Calculated properties

Calculations on interstitial N in InAlN2 [I-42d] with r²SCAN with HSE06 band edges (remark: further charges may be stable) yield an E_CBM - E(2+/3+) of 2.42 eV, an E(+/2+) - E_VBM of 0.75 eV, an E_CBM - E(+/2+) of 1.78 eV, an E(0/+) - E_VBM of 2.04 eV and a donor ionization energy (0/+) of 0.50 eV.

With r2SCAN, we obtain for Zr5ScN4 [C2/m] a shear modulus μ of 103 GPa, a modulus of elasticity in tension of 259 GPa, a Poisson ratio (ν) of 0.26, a mass per unit volume of 6.38 g/cc, a bulk modulus B of 178 GPa and a universal anisotropy index (5G_V/GR + KV/KR − 6) of 0.31.

With r2SCAN, we obtain for AlCu3S4 [I-42m] a mass per unit volume of 4.01 g/cc, a decomposition energy ΔEd (compound minus competing phases) of 11 meV atom⁻¹, an atomization energy per atom of 4.02 eV atom⁻¹ and a Fermi-level density of states of 0.80 per eV per atom.

Calculations on IrCa2Si [Amm2] with r2SCAN yield an ε1 at 633 nm of -5.7 and an imaginary relative permittivity (2nk) at 633 nm of 19.